Calculated properties

Crystal	Space group	Case	Theory	Volume [Å³ per atom]
Pd₃Ni₃Ag₂AuSn₆	R3, no. 146	-1% biaxial strain parallel to (101̄0)	HSE06	17.8
CaThPd₆B	R3m, no. 160	-	r2SCAN	16.7
CaEu₃Sn₈	P3̄m1, no. 164	-	r2SCAN	31.2
CaPd₈Ga₄	I4/mmm, no. 139	-	r2SCAN	15.8